Ag on BP(001) was studied in r2SCAN, where its specific interface energy γ_i equals 1.20 J m⁻². VRh3 on GaN(10-10) was studied in r2SCAN, where its specific interface energy γ_i equals 1.93 J m⁻².